HSE06+BSE predicts that ordered Ga0.2Al0.8N (I-4, tetragonal) has a n at 589 nm including e–h interaction of 2.176. HSE06+BSE gives Mg4SiGeO8 (F-43m, cubic) (ε_biax = -1.5% in the (001) plane) a n at 589 nm including e–h interaction of 1.778. HSE06+BSE gives LaAgO2 (P2/c) a n at 589 nm including e–h interaction of 2.308. HSE06+BSE gives hafnium germanate (HfGeO4) (Cmmm, orthorhombic) (under 5 GPa) a n at 589 nm including e–h interaction of 2.077. HSE06+BSE predicts that Mg3ZnSe4 (Amm2) has a n at 589 nm including e–h interaction of 2.465. HSE06+BSE predicts that MgAl2Se4 (I-42m, tetragonal) has a n at 589 nm including e–h interaction of 2.583. G0W0+BSE gives MgZnS2 (P-4m2) (+0.75% biaxial strain in the (001) plane) a n at 589 nm including e–h interaction of 2.262. G0W0+BSE predicts that KRbAl2Se4 (Pm, monoclinic) (in the KRbAl2S4 lattice) has a n at 589 nm including e–h interaction of 2.058. HSE06+BSE predicts that α-anhydrous cadmium sulfate (Pmn2_1, orthorhombic) (under 8 GPa) has a n at 589 nm including e–h interaction of 1.822. HSE06+BSE predicts that B1 strontium monoxide has a n at 589 nm including e–h interaction of 2.081. In the lab, SrO (Fm-3m) shows a refractive index of 1.856 (rock-salt, at 656 nm). HSE06+BSE predicts that InScAl2N4 (I-4m2, tetragonal) has a n at 589 nm including e–h interaction of 2.606.